{"compound": "monoclinic C6H16N4O6", "space_group": "P21/c", "method": "r²SCAN+rVV10", "volume of the unit cell [Å³]": 496.0, "number of formula units Z": 2}
{"compound": "orthorhombic InTaO4 (indium tantalate)", "space_group": "Cmmm", "method": "PBE", "volume of the unit cell [Å³]": 153.2, "number of formula units Z": 2}
{"compound": "orthorhombic MoTiAs2", "space_group": "Pmc21", "method": "r²SCAN", "volume of the unit cell (8 atoms) [Å³]": 133.9, "volume per atom [Å³]": 16.73}
{"compound": "orthorhombic Ni4CoMn3", "space_group": "Cmmm", "method": "MEAM (force field)", "remark": "doubtful: it relaxed to a cell whose proportions differ from the given one's by over 8%", "volume of the unit cell [Å³]": 184.0, "number of atoms in the cell": 16}
{"compound": "cubic UN (uranium nitride)", "space_group": "Fm-3m", "method": "vdW-DF3-opt2", "volume of the unit cell [Å³]": 113.6, "number of atoms in the cell": 8}
{"compound": "tetragonal Pb2Fe", "space_group": "I4/mcm", "method": "PBEsol", "volume of the unit cell [Å³]": 256.1, "number of atoms in the cell": 12, "volume per atom [Å³]": 21.34}
{"compound": "cubic Al2PdHf3", "space_group": "Fd-3m", "method": "r²SCAN", "volume of the unit cell [Å³]": 1757, "number of atoms in the cell": 96}
{"compound": "monoclinic Hf4Si5Ge3", "space_group": "Cm", "method": "PET-OMat-S (machine-learned potential)", "volume of the unit cell [Å³]": 409.1, "number of formula units Z": 2, "volume per atom [Å³]": 17.05}